First-principles data

We ran DFT (LDA) on Ca2Se3 (P-1, #2) and found that its volume of the conventional unit cell (5 atoms) is 122.7 Å³ and its volume per atom is 24.53 Å³. When Rb4KNp3O12 (Im-3m) is calculated with DFT-r2SCAN, the volume of the unit cell (40 atoms) is 674.8 Å³ and the volume per atom is 16.87 Å³. We ran r²SCAN+rVV10 on In12P10S3 (Cmc21) and found that its volume of the conventional unit cell is 2593 Å³, its number of atoms in the cell is 100 and its volume per atom is 25.93 Å³. When BaSm2CuO5 (P4/mbm) is calculated with DFT-r2SCAN, the unit cell volume is 254.2 Å³ and the number of formula units Z is 2. When Cs2Pd3S4 (Fmmm) is calculated with r²SCAN+rVV10, the unit cell volume is 932.8 Å³ and the number of formula units Z is 4. When Ba2ZnSO6 (R-3m) is calculated with DFT-HSE06, the cell volume V (hexagonal axes, 60 atoms) is 741.9 Å³ and the volume per atom is 12.37 Å³. We ran DFT-PBE on Ba2SrTi3O9 (P4/mmm, #123) and found that its conventional cell volume is 190.9 Å³, its number of atoms in the cell is 15 and its volume per atom is 12.72 Å³. When antifluorite diiridium phosphide is calculated with MACE-MPA-0 (machine-learned potential), the cell volume V is 170.9 Å³ and the number of formula units Z is 4. We ran DFT-HSE06 on Cs2LiAsO3 (P21/m) and found that its cell volume V is 316.3 Å³ and its number of atoms in the cell is 14. When ordered Ta0.5Nb0.5Ge (R-3m, #166) is calculated with DFT-PBE, the cell volume (hexagonal axes) is 218.3 Å³ and the number of atoms in the cell is 12. We ran DFT-r2SCAN on Y3Pd2PtSn3 (P-62m, #189) and found that its unit cell volume (Z = 1) is 195.5 Å³. We ran DFT-r2SCAN on MgZnNF (P4/mmm, #123) and found that its volume of the unit cell is 43.16 Å³, its number of formula units Z is 1 and its volume per atom is 10.79 Å³. We ran DFT-PBEsol on ZnHgC4N4Se3S (P1) and found that its conventional cell volume is 305.6 Å³, its number of formula units Z is 1 and its volume per atom is 21.83 Å³. We ran r²SCAN+rVV10 on Cu2InAlSe2S2 (P1) and found that its unit cell volume is 168.5 Å³ and its number of formula units Z is 1. When W3Mo5N8 (Cm, #8) is calculated with DFT-r2SCAN, the volume of the conventional unit cell is 325.3 Å³ and the number of formula units Z is 2. When CdAs2PbO6 (R3, #146) is calculated with DFT-r2SCAN, the conventional cell volume (hexagonal axes) is 506.6 Å³, the number of formula units Z is 3 and the volume per atom is 16.89 Å³.